Within r2SCAN, SrI2 (Pnma) is found to have a total magnetic moment per atom of 0.0 μB per atom.
Tl₂CaSe₂ (R3̄m) was studied in r²SCAN+rVV10, averaged at 300 K, where its average effective mass of holes equals 0.30 m0.
Within PBEsol, chalcopyrite zinc silicon arsenide (temperature: 300) is found to have an isotope effect (κ_L,pure − κ_L,nat)/κ_L,nat (PBEsol, 300 K) of 3.3 %.
Within PBE, Se substituting for P in Ga₄SbP₃ (P4̄3m) (on 1 of 12 sublattice sites) is found to have a cell parameter a of 5.720 Å, a doped-site bond distance d_avg, averaged over the 4 nearest neighbours of 2.613 Å and a relative change in mean atomic volume of 1.883 %.
Within r2SCAN, beta-calcium tetraborate is found to have an atomic volume of 8 Å³/atom.
Within LDA, alpha-nickel(II) sulfide is found to have a lowest zone-center optical phonon frequency (negative if imaginary) of 101.3 cm-1.
Within r2SCAN, beryllium chloride (I4̄3m) is found to have a ΔH_f of -1.6 eV/atom. Experimentally, BeCl2 (phase not stated) has a formation enthalpy of -496 kJ/mol (298 K).
Within PBEsol, ScAlN₂ (P4/mmm) is found to have a cell parameter a of 3.034 Å, a lattice parameter c of 4.311 Å, a density of 4.183 g/cm³, an average nearest-neighbor distance of 2.145 Å, a shortest Al–neighbor distance in the first coordination shell of 2.145 Å and a first-shell Al bond distance (max.) of 2.155 Å.
Within r2SCAN, Gd₈O₅N₄H₂ (R3̄m) is found to have an atomic volume of 15 Å³/atom.
Ce₂RuAl₃ (P6₃/mmc) was studied in r2SCAN, where its density equals 6.43 g/cm³, its formation energy ΔE_cp relative to the most competing phases equals 23 meV atom⁻¹, its crystal binding energy relative to isolated atoms equals 4.74 eV/atom and its total density of states (TDOS) at E_F equals 0.81 per eV per atom.
CaHfO3 (Imma) was studied in HSE06, where its computed electronic band gap equals 5.7 eV.
Within r2SCAN, Li₂Fe₁₁Pd₃N₄ (Pmmm) is found to have an atomic volume of 11 Å³/atom.